First-principles data

Compound	Space group	Functional	Result
CdHg₃Se₄	P-43m, no. 215	Stillinger-Weber (force field)	volume of the unit cell 224.3 Å³; number of formula units Z 1; volume per atom 28.03 Å³
KPt₃	Pm-3m, no. 221	r2SCAN	conventional cell volume (4 atoms) 69.72 Å³; volume per atom 17.43 Å³
Ag₆CdGa	P4/mmm, no. 123	WC	cell volume V (Z = 1) 135.3 Å³
Ti₃MgN₂	P6₃/mmc, no. 194	HISS	volume of the unit cell 151.6 Å³; number of atoms in the cell 12; volume per atom 12.63 Å³